DFT results

r²SCAN run on Ge2 Ho1 Rh1 in Immm finished: interband ε2 (3 eV) = 12, interband ε2 (5 eV) = 10
r²SCAN run on BaNi2AsP in I4mm finished: interband ε2 (3 eV) = 5.1, interband ε2 (5 eV) = 7.6
r²SCAN run on Fe5 Mg1 in F-43m finished: interband ε2 (0.5 eV) = 111, interband ε2 (0.75 eV) = 41, interband ε2 (1 eV) = 29, interband ε2 (1.25 eV) = 23, interband ε2 (1.5 eV) = 21, interband ε2 (2 eV) = 19
r²SCAN run on As1 P1 Ti1 Zr1 in P-6m2 finished: interband ε2 (0.5 eV) = 50, interband ε2 (0.75 eV) = 43, interband ε2 (1 eV) = 36, interband ε2 (1.25 eV) = 28, interband ε2 (1.5 eV) = 21, interband ε2 (2 eV) = 21
r²SCAN+rVV10 run on Se3 Si1 Te3 Y8 in R-3m finished: interband ε2 (3 eV) = 5.6, interband ε2 (5 eV) = 6.4
r²SCAN run on Ag4 Sn1 Zn5 in Immm finished: interband ε2 (0.5 eV) = 66, interband ε2 (0.75 eV) = 56, interband ε2 (1 eV) = 46, interband ε2 (1.25 eV) = 29, interband ε2 (1.5 eV) = 19, interband ε2 (2 eV) = 11
r²SCAN run on Cu2 Hf2 Sn1 in P4/mbm finished: interband ε2 (3 eV) = 13, interband ε2 (5 eV) = 9.9
r²SCAN run on Au3 Ca1 Ge1 in P4/nmm finished: interband ε2 (3 eV) = 7.1, interband ε2 (5 eV) = 5.5
r²SCAN run on LaCuON in P4/nmm finished: interband ε2 (0.5 eV) = 6.1, interband ε2 (0.75 eV) = 3.3, interband ε2 (1 eV) = 2.4, interband ε2 (1.25 eV) = 6.2, interband ε2 (1.5 eV) = 5.5, interband ε2 (2 eV) = 2.5
r²SCAN run on Nb5Sn in Cmmm finished: interband ε2 (3 eV) = 20, interband ε2 (5 eV) = 14
r²SCAN run on Al1 B10 Mg4 in P6/mmm finished: interband ε2 (3 eV) = 4.7, interband ε2 (5 eV) = 7.3
r²SCAN run on ReB2-type WB2 in P63/mmc finished: interband ε2 (3 eV) = 13, interband ε2 (5 eV) = 8.7
r²SCAN run on L12 triiron aluminide in Pm-3m finished: interband ε2 (3 eV) = 14, interband ε2 (5 eV) = 5.6
r²SCAN run on Ni1 Pd2 Sc3 Sn3 in P-62m finished: interband ε2 (3 eV) = 19, interband ε2 (5 eV) = 8.8
r²SCAN run on Al10 Nb1 in Fd-3m finished: interband ε2 (3 eV) = 22, interband ε2 (5 eV) = 7.3
r²SCAN run on Cu1 Pt3 Zn4 in I4/mmm finished: interband ε2 (3 eV) = 8.4, interband ε2 (5 eV) = 7.4
r²SCAN run on In1 Pd6 Pt1 in C2/m finished: interband ε2 (3 eV) = 10, interband ε2 (5 eV) = 5.2
r²SCAN run on Ca2 Pt3 Si4 Ti1 in P-4m2 finished: interband ε2 (3 eV) = 7.6, interband ε2 (5 eV) = 7.7
r²SCAN run on Pd5CuAu4 in P4/mmm finished: interband ε2 (0.5 eV) = 34, interband ε2 (0.75 eV) = 31, interband ε2 (1 eV) = 27, interband ε2 (1.25 eV) = 24, interband ε2 (1.5 eV) = 21, interband ε2 (2 eV) = 16
r²SCAN run on Ag2 Au1 La3 in P4/mmm finished: interband ε2 (0.5 eV) = 35, interband ε2 (0.75 eV) = 28, interband ε2 (1 eV) = 22, interband ε2 (1.25 eV) = 18, interband ε2 (1.5 eV) = 15, interband ε2 (2 eV) = 14
r²SCAN run on Co1 La8 Ni1 Rh2 in Cmmm finished: interband ε2 (0.5 eV) = 47, interband ε2 (0.75 eV) = 31, interband ε2 (1 eV) = 26, interband ε2 (1.25 eV) = 35, interband ε2 (1.5 eV) = 31, interband ε2 (2 eV) = 15
r²SCAN run on Al1 Ga1 in P-1 finished: interband ε2 (3 eV) = 4.7, interband ε2 (5 eV) = 0.94
r²SCAN run on δ′-niobium(III) nitride finished: interband ε2 (0.5 eV) = 3.4, interband ε2 (0.75 eV) = 4.7, interband ε2 (1 eV) = 5.8, interband ε2 (1.25 eV) = 8.4, interband ε2 (1.5 eV) = 12, interband ε2 (2 eV) = 15
r²SCAN run on Ba1 Li2 Si2 Zn2 in R-3m finished: interband ε2 (3 eV) = 15, interband ε2 (5 eV) = 7.9